At the r2SCAN level, LaRhHg (P-62m) shows a mass density of 10.69 g/cc, an energy above the convex hull of competing phases of 20 meV/atom, an atomization energy per atom of 3.95 eV atom⁻¹ and a DOS(EF) of 0.54 per eV per atom.

At the r2SCAN level, Cu2NiSi (I-4m2) shows a volume per atom of 11.1 A^3/atom.